* tin sesquioxide (No. 148): r2SCAN+rVV10 slope of Eg versus pressure -196 meV/GPa, calculated volume deformation potential of the band gap aV 4.65 eV, calculated hydrostatic deformation potential of the lowest direct gap (dE/d ln V) -1.47 eV, incompressibility K 23.7 GPa
* BaCu2SiSeS3 (No. 1): DFT-r2SCAN slope of Eg versus pressure 26.2 meV/GPa, calculated volume deformation potential of the band gap aV -0.99 eV, calculated hydrostatic deformation potential of the lowest direct gap (dE/d ln V) 1.04 eV, incompressibility K 37.7 GPa
* Ba2ScO3F (No. 129): DFT-r2SCAN slope of Eg versus pressure 3.7 meV/GPa, calculated volume deformation potential of the band gap aV -0.34 eV, calculated hydrostatic deformation potential of the lowest direct gap (dE/d ln V) 0.34 eV, incompressibility K 91.3 GPa
* α-beryllium sulphate: DFT-r2SCAN slope of Eg versus pressure 80.7 meV/GPa, calculated volume deformation potential of the band gap aV -2.70 eV, calculated hydrostatic deformation potential of the lowest direct gap (dE/d ln V) -5.11 eV, incompressibility K 33.4 GPa
* NH4K5Zn4Sn5S17 (No. 119): r2SCAN+rVV10 slope of Eg versus pressure 14.4 meV/GPa, calculated volume deformation potential of the band gap aV -0.33 eV, calculated hydrostatic deformation potential of the lowest direct gap (dE/d ln V) -0.18 eV, incompressibility K 22.9 GPa
* rubidium hexafluororuthenate(V) (No. 166): DFT-r2SCAN slope of Eg versus pressure -11.8 meV/GPa, calculated volume deformation potential of the band gap aV 0.23 eV, calculated hydrostatic deformation potential of the lowest direct gap (dE/d ln V) 0.23 eV, log-log slope of magnetic moment versus volume 0.02, incompressibility K 19.2 GPa
* Ac2NCl3 (Ibam): r2SCAN+rVV10 slope of Eg versus pressure -158 meV/GPa, calculated volume deformation potential of the band gap aV 6.20 eV, calculated hydrostatic deformation potential of the lowest direct gap (dE/d ln V) 6.51 eV, incompressibility K 39.1 GPa